Computed values

| Crystal | Symmetry | Method | Result |
|---|---|---|---|
| Cs3Na2ScF9 | P-3m1 | r2SCAN meta-GGA | energy above hull 34 meV/atom; cohesive energy 4.24 eV/atom; states at Fermi level 0.35 per eV per atom; unenhanced Sommerfeld coefficient 12.4 mJ/(mol K²); density 4.20 g/cm³ |
| MnAg5Au6 intermetallic | Immm | r2SCAN meta-GGA | energy above hull 16 meV/atom; cohesive energy 3.29 eV/atom; states at Fermi level 0.30 per eV per atom; unenhanced Sommerfeld coefficient 8.4 mJ/(mol K²); density 14.26 g/cm³; formation energy with spin-orbit coupling -0.116 eV/atom |
| YMn2Si3 | Cmcm | r2SCAN meta-GGA | energy above hull 72 meV/atom; cohesive energy 4.56 eV/atom; states at Fermi level 0.33 per eV per atom; unenhanced Sommerfeld coefficient 4.62 mJ/(mol K²); density 5.18 g/cm³ |
| ScCoCuSi2 | I-4m2 | r2SCAN meta-GGA | energy above hull 60 meV/atom; cohesive energy 4.97 eV/atom; states at Fermi level 0.31 per eV per atom; unenhanced Sommerfeld coefficient 3.65 mJ/(mol K²); density 5.27 g/cm³ |
| Ca4InGe3 (calcium indium germanide) | Pmm2 | r2SCAN meta-GGA | energy above hull 11 meV/atom; cohesive energy 3.51 eV/atom; states at Fermi level 0.20 per eV per atom; unenhanced Sommerfeld coefficient 3.84 mJ/(mol K²); density 3.90 g/cm³ |
| NiAuAl4 intermetallic | P4/mmm | r2SCAN meta-GGA | energy above hull 34 meV/atom; cohesive energy 4.22 eV/atom; states at Fermi level 0.34 per eV per atom; unenhanced Sommerfeld coefficient 4.86 mJ/(mol K²); density 6.09 g/cm³; formation energy with spin-orbit coupling -0.498 eV/atom |
| ScTiCu4GaAl | P4/mmm | r2SCAN meta-GGA | energy above hull 11 meV/atom; cohesive energy 4.21 eV/atom; states at Fermi level 0.25 per eV per atom; unenhanced Sommerfeld coefficient 4.72 mJ/(mol K²); density 6.64 g/cm³ |
| Li3Cr2PaTe6 (lithium chromium protactinium telluride) | C2/m | r2SCAN+rVV10 | energy above hull 31 meV/atom; cohesive energy 3.69 eV/atom; states at Fermi level 0.29 per eV per atom; unenhanced Sommerfeld coefficient 8.3 mJ/(mol K²); density 6.12 g/cm³; formation energy with spin-orbit coupling -0.839 eV/atom |
| SrAl2Si2 (strontium aluminum silicide) | P-3m1 | r2SCAN meta-GGA | energy above hull 0.0 meV/atom; cohesive energy 4.02 eV/atom; states at Fermi level 0.08 per eV per atom; unenhanced Sommerfeld coefficient 0.95 mJ/(mol K²); density 2.90 g/cm³ |
| Sr6Sb3O2 | I4/mmm | r2SCAN+rVV10 | energy above hull 72 meV/atom; cohesive energy 4.21 eV/atom; states at Fermi level 0.50 per eV per atom; unenhanced Sommerfeld coefficient 13.1 mJ/(mol K²); density 4.68 g/cm³; formation energy with spin-orbit coupling -1.873 eV/atom |
| CaCoZn2Ga intermetallic | P4/mmm | r2SCAN meta-GGA | energy above hull 149 meV/atom; cohesive energy 2.69 eV/atom; states at Fermi level 0.35 per eV per atom; unenhanced Sommerfeld coefficient 4.10 mJ/(mol K²); density 5.30 g/cm³ |
| Na4LiCe3S8 | R-3m | r2SCAN meta-GGA | energy above hull 20 meV/atom; cohesive energy 4.44 eV/atom; states at Fermi level 0.86 per eV per atom; unenhanced Sommerfeld coefficient 32.5 mJ/(mol K²); density 3.47 g/cm³ |
| Ti6CrGa5 intermetallic | Immm | r2SCAN meta-GGA | energy above hull 51 meV/atom; cohesive energy 4.24 eV/atom; states at Fermi level 0.53 per eV per atom; unenhanced Sommerfeld coefficient 15.0 mJ/(mol K²); density 6.10 g/cm³ |
| Sr2Pd15Bi2 intermetallic | R-3m | r2SCAN meta-GGA | energy above hull 78 meV/atom; cohesive energy 3.93 eV/atom; states at Fermi level 0.96 per eV per atom; unenhanced Sommerfeld coefficient 42.9 mJ/(mol K²); density 10.44 g/cm³; formation energy with spin-orbit coupling -0.244 eV/atom |
| Zr3Sb5 (zirconium antimonide) | P-4n2 | r2SCAN meta-GGA | energy above hull 28 meV/atom; cohesive energy 4.38 eV/atom; states at Fermi level 0.39 per eV per atom; unenhanced Sommerfeld coefficient 7.44 mJ/(mol K²); density 7.59 g/cm³; formation energy with spin-orbit coupling -0.654 eV/atom |
| AgRh2Te4 (silver rhodium telluride) | Fd-3m | r2SCAN+rVV10 | energy above hull 35 meV/atom; cohesive energy 3.92 eV/atom; states at Fermi level 0.41 per eV per atom; unenhanced Sommerfeld coefficient 6.79 mJ/(mol K²); density 7.74 g/cm³; formation energy with spin-orbit coupling -0.377 eV/atom |
| MgIr4Zn2Ge (magnesium iridium zinc germanide) | P4/mmm | r2SCAN meta-GGA | energy above hull 5 meV/atom; cohesive energy 4.96 eV/atom; states at Fermi level 0.22 per eV per atom; unenhanced Sommerfeld coefficient 4.24 mJ/(mol K²); density 14.96 g/cm³; formation energy with spin-orbit coupling -0.301 eV/atom |
| Ca3Au4P2 | C2/m | r2SCAN meta-GGA | energy above hull 15 meV/atom; cohesive energy 3.88 eV/atom; states at Fermi level 0.17 per eV per atom; unenhanced Sommerfeld coefficient 3.60 mJ/(mol K²); density 8.37 g/cm³; formation energy with spin-orbit coupling -0.926 eV/atom |
| CuTaS2 | P63/mmc | r2SCAN meta-GGA | energy above hull 95 meV/atom; cohesive energy 5.30 eV/atom; states at Fermi level 0.03 per eV per atom; unenhanced Sommerfeld coefficient 0.32 mJ/(mol K²); density 7.23 g/cm³; formation energy with spin-orbit coupling -0.858 eV/atom |
| Cu15AuAl4 intermetallic | P4/mmm | r2SCAN meta-GGA | energy above hull 15 meV/atom; cohesive energy 3.97 eV/atom; states at Fermi level 0.32 per eV per atom; unenhanced Sommerfeld coefficient 15.2 mJ/(mol K²); density 8.51 g/cm³; formation energy with spin-orbit coupling -0.158 eV/atom |
| Sr5Zn5Ga2 intermetallic | C2/m | r2SCAN meta-GGA | energy above hull 78 meV/atom; cohesive energy 2.08 eV/atom; states at Fermi level 0.70 per eV per atom; unenhanced Sommerfeld coefficient 19.7 mJ/(mol K²); density 4.41 g/cm³ |
| Sc2Pd3Au3 intermetallic | R32 | r2SCAN meta-GGA | energy above hull 99 meV/atom; cohesive energy 4.55 eV/atom; states at Fermi level 0.51 per eV per atom; unenhanced Sommerfeld coefficient 9.68 mJ/(mol K²); density 11.97 g/cm³; formation energy with spin-orbit coupling -0.731 eV/atom |
| TmFe2Ge2 | I4/mmm | r2SCAN meta-GGA | energy above hull 0.0 meV/atom; states at Fermi level 0.31 per eV per atom; unenhanced Sommerfeld coefficient 3.70 mJ/(mol K²); density 8.68 g/cm³; net moment without 4f moments 5.26 μB per formula unit |
| YTiS3 (yttrium titanium sulfide) | Pnma | r2SCAN meta-GGA | energy above hull 43 meV/atom; cohesive energy 5.52 eV/atom; states at Fermi level 0.15 per eV per atom; unenhanced Sommerfeld coefficient 1.70 mJ/(mol K²); density 3.90 g/cm³ |